Compound & Space group & System & Theory & Remark & Binding energy of one added F atom [eV] \\
\hline
CoGaSn & F-43m, No. 216 & F in an interstitial position (F_{i}) & r2SCAN & with the framework broken & 1.42 \\